Computed values

## V2FeNi9 (Immm)
N12 results
magnetic moment: 0.28 μB/atom

## Fe3Ni13 (Im-3m, #229)
r²SCAN results
magnetic moment: 1.16 μB/atom